Calculated properties

Cd2Mg2TeSe3 (Cm) by r²SCAN+D3(BJ)-ATM (remark: doubtful: it includes the strain energy of another functional's geometry) -> ΔE relative to the C2 configuration 0.677 meV/atom